Calculated properties

[r2SCAN+rVV10] Pd5C3Bi (space group C2): unit cell volume (144 atoms) = 2004 Å³
[r2SCAN] LiNdTi2O6 (space group Pmc21): unit cell volume = 224.8 Å³, number of formula units Z = 2, volume per atom = 11.24 Å³
[HSE06] Hf2VMo2 (space group R-3m): unit cell volume (hexagonal axes) = 260.6 Å³, number of formula units Z = 3
[PBEsol] K2ZrPoO6 (space group Fm-3m): conventional cell volume = 557.8 Å³, number of atoms in the cell = 40
[r2SCAN] HoGa3 (space group P63/mmc): conventional cell volume (16 atoms) = 298.6 Å³
[MACE-MPA-0 (machine-learned potential)] Cs4Si2As3P (space group Cm): unit cell volume = 699.9 Å³, number of atoms in the cell = 20
[AM05] rock-salt HfN (space group Fm-3m): volume of the unit cell (Z = 4) = 90.18 Å³
[PBEsol] Hg2SnS2Te (space group P3m1): volume of the conventional unit cell = 140.4 Å³, number of formula units Z = 1, volume per atom = 23.40 Å³
[mBEEF] PdCuZnAl (space group F-43m): unit cell volume = 213.8 Å³, number of atoms in the cell = 16
[r2SCAN] YOs2Si2 (space group I4/mmm): conventional cell volume = 166.9 Å³, number of formula units Z = 2
[PBE] cubic trivanadium silicide: unit-cell volume (8 atoms) = 104.1 Å³
[PBEsol] Mg2Y6N (space group Fm-3m): unit cell volume = 928.9 Å³, number of atoms in the cell = 36